Computed values

rVV10 gives a sheet of H4NI in P4/nmm (1 layer) an energy of cleavage of 0.35 J m-2.
r²SCAN+rVV10 predicts that LiTlAg2Br6 in R3 has an energy separation between the two highest valence bands of 0.00 eV.
r²SCAN+rVV10 predicts that a-SnO₂-HfO₂ (27 mol% HfO₂, balance SnO₂) (remark: a learned potential made the glass) has a mass density ρ_m of 7.346 g/cm^3, a Young's modulus of 137.358 GPa, a cation coordination number (mean) of 5.995, an avg. bond length of 2.080 Å and a ΔE_f of -2.267 eV per atom.
MACE-MPA-0 (machine-learned potential) predicts that Ba₂LuWO₆ in P4/mmm (ε_[100] = -2%, uniaxial) has a V/N of 15.0 Å3/atom.
r²SCAN+rVV10 predicts that MgBrCl in C2/m has a magnitude of the Br quadrupole coupling constant of 16.2 MHz, a highest NQR transition frequency for Br of 9.25 MHz, an EFG tensor eigenvalue V_zz for Cl of -2.73 ×10²¹ V/m², a Cl-site field-gradient asymmetry parameter of 0.34, a magnitude of the Cl quadrupole coupling constant of 5.39 MHz and a highest NQR transition frequency for Cl of 2.75 MHz.
r²SCAN predicts that Au₅Zn₆Ga in Cmmm has an unscreened plasma energy of the conduction electrons of 7.54 eV, a minimum principal-axis bare plasma energy ħω_p,min of 7.20 eV, a lowest plasmon frequency of 11.71 eV, a plasmonic quality factor −ε_1/ε_2 at 633 nm of 1.0, a total solar absorptance of an opaque surface of 18 % and a fraction of daylight transmitted by a 10-nm-thick film of 19 %.
r²SCAN predicts that Sc3ZrGa12 in P4/mmm has an average net Bader charge per Sc atom of 1.40 e, an average net Bader charge per Zr atom of 1.29 e and an average net Bader charge per Ga atom of -0.46 e.
r²SCAN shifted to the HSE06 gap predicts that Sc2Mo3O12 in Pbcn has a n(0) of 1.86, an ε_∞ of 3.45, a 589 nm refractive index of 1.90, a birefringence in the long-wavelength limit of 0.010, a double refraction for 589 nm light of 0.011 and an Abbe number of 26.
r²SCAN+rVV10 gives Bi₂CrSe₄Cl in C2/m a net magnetization of 0.00 Bohr magnetons per atom.
r²SCAN+rVV10 predicts that cubic AlSb(110) on top of cubic CaTe(100) has a work of separation (WoS) of 0.268 J m-2, a shortest nearest-neighbor distance across the interface of 2.81 Å and an interface dipole potential of 0.829 eV.
r²SCAN with HSE06 band edges predicts that molybdenum on the arsenic site in AgZnAsO₄ in I-4 (remark: further charges may be stable) has a (+1/0) defect level above the top of the valence band of 2.72 eV and a (+1/0) defect level below the bottom of the conduction band of 0.08 eV.
r²SCAN gives RbSrBO₃ in P6₃/mmc an electron effective mass for density of states calculations of 0.51 m₀, a conduction band effective density of states N_c at 300 K of 9.3e+18 cm⁻³, a gap to the next-higher conduction band of 1.93 eV, an effective mass of a hole (m*_h) of 2.4 m₀, a m_h* (DOS) of 3.2 m₀ and a N_v at 300 K of 1.4e+20 cm⁻³.
r²SCAN+U gives BaZnFe6O11 in R-3m an EFG tensor eigenvalue V_zz for Ba of 3.55 ×10²¹ V/m², a Ba-site field-gradient asymmetry parameter of 0.00, a magnitude of the Ba quadrupole coupling constant of 20.2 MHz, a highest NQR transition frequency for Ba of 10.1 MHz, an EFG tensor eigenvalue V_zz for Zn of 1.52 ×10²¹ V/m² and a Zn-site field-gradient asymmetry parameter of 0.00.
r²SCAN predicts that Sr₄CeHfO₈ in P2/m has a hole effective mass at 2° from [10−1] of 2.0 m₀, a hole effective mass at 27° from [101] of 7.5 m₀ and a hole effective mass along [010] of 12 m₀.
HSE06 gives ordered Rb₀.₅Li₀.₅Br in Immm (pressurized to 4.5 GPa) a theoretical E_gap of 5.63 eV.
MACE-MPA-0+D3(BJ) (machine-learned potential) gives MgGeO₃ in P2₁/m (ε_[010] = -1.5%, uniaxial) an E(ε) − E(0) of 2.214 meV/atom and an applied uniaxial stress (σ > 0 for tension) of -3.872 GPa.